Computed values

| formula | space group | functional | result |
|---|---|---|---|
| ZnO2Cl2 | #2 | HSE06 | sizes of the largest moments within atomic spheres (O) 0.56 μB |
| C32H32CuN2O10 | P-1 | HSE06 | sizes of the largest moments within atomic spheres (Cu) 0.71 μB |
| Ce3CmZr4O14 | #166 | HSE06 | sizes of the largest moments within atomic spheres (Cm) 6.40 μB; sizes of the largest moments within atomic spheres (Ce) 0.94 μB |
| Nb2CrBa3O9 | #164 | HSE06 | sizes of the largest moments within atomic spheres (Cr) 2.38 μB; sizes of the largest moments within atomic spheres (Nb) 0.21 μB |
| PaHg3S2Cl6 | #12 | HSE06 | sizes of the largest moments within atomic spheres (Pa) 0.90 μB |
| VBrCl2 | #2 | HSE06 | sizes of the largest moments within atomic spheres (V) 1.72 μB |
| Rh4Ni3SrO12 | #204 | HSE06 | sizes of the largest moments within atomic spheres (Ni) 1.15 μB |
| Li3Co3FeO8 | C2/m | HSE06 | sizes of the largest moments within atomic spheres (Fe) 1.87 μB |
| C8H8Br2N4O2Re | #15 | HSE06 | sizes of the largest moments within atomic spheres (Re) 0.36 μB |
| Cr3B7O13F | F-43c | HSE06 | sizes of the largest moments within atomic spheres (Cr) 3.17 μB |
| LiLa2MoO6 | P21/c | HSE06 | sizes of the largest moments within atomic spheres (Mo) 0.49 μB |
| Ni6OF11 | #38 | HSE06 | sizes of the largest moments within atomic spheres (Ni) 1.82 μB; sizes of the largest moments within atomic spheres (O) 0.84 μB |
| InFe2Br6Cl2 | #1 | HSE06 | sizes of the largest moments within atomic spheres (Fe) 3.83 μB; sizes of the largest moments within atomic spheres (Cl) 0.23 μB; sizes of the largest moments within atomic spheres (Br) 0.10 μB |
| Mn2CuO4 | #74 | HSE06 | sizes of the largest moments within atomic spheres (Mn) 3.43 μB; sizes of the largest moments within atomic spheres (Cu) 0.17 μB |
| MoFeO4 | #5 | HSE06 | sizes of the largest moments within atomic spheres (Fe) 3.42 μB |
| RuNiMgP2 | #119 | HSE06 | sizes of the largest moments within atomic spheres (Ni) 0.53 μB; sizes of the largest moments within atomic spheres (Ru) 0.23 μB |
| Cu4OF6 | #1 | HSE06 | sizes of the largest moments within atomic spheres (Cu) 0.80 μB; sizes of the largest moments within atomic spheres (O) 0.13 μB |
| CrKH2F6 | #15 | HSE06 | sizes of the largest moments within atomic spheres (Cr) 2.40 μB |
| VTlAsO6 | #5 | HSE06 | sizes of the largest moments within atomic spheres (V) 0.78 μB |
| PdFeCl5 | #15 | HSE06 | sizes of the largest moments within atomic spheres (Fe) 3.88 μB; sizes of the largest moments within atomic spheres (Cl) 0.18 μB |
| Mn3Na2Br8 | #166 | HSE06 | sizes of the largest moments within atomic spheres (Mn) 4.57 μB |
| Sr3CuPtO6 | C2/c | HSE06 | sizes of the largest moments within atomic spheres (Cu) 0.71 μB |
| K2NiCl4 | I4/mmm | HSE06 | sizes of the largest moments within atomic spheres (Ni) 1.66 μB |
| RhNiKBr6 | #149 | HSE06 | sizes of the largest moments within atomic spheres (Ni) 1.65 μB |
| Sr2MnHfO6 | I4/m | HSE06 | sizes of the largest moments within atomic spheres (Mn) 2.60 μB |
| NaIn2MoF8 | C2/m | HSE06 | sizes of the largest moments within atomic spheres (Mo) 1.73 μB |
| TlCrBr3 | Pm-3m | HSE06 | sizes of the largest moments within atomic spheres (Cr) 3.67 μB |
| NiCe2N2 | #139 | HSE06 | sizes of the largest moments within atomic spheres (Ce) 0.84 μB |
| Ba2UCmO6 | Fm-3m | HSE06 | sizes of the largest moments within atomic spheres (Cm) 6.33 μB; sizes of the largest moments within atomic spheres (U) 0.90 μB |
| PdFe2Na3O6 | #12 | HSE06 | sizes of the largest moments within atomic spheres (Fe) 4.03 μB; sizes of the largest moments within atomic spheres (Pd) 0.56 μB; sizes of the largest moments within atomic spheres (O) 0.38 μB |
| RaMnAs2O8 | #12 | HSE06 | sizes of the largest moments within atomic spheres (Mn) 2.59 μB |
| CuLuRbS3 | #63 | HSE06 | sizes of the largest moments within atomic spheres (Cu) 0.47 μB; sizes of the largest moments within atomic spheres (S) 0.13 μB |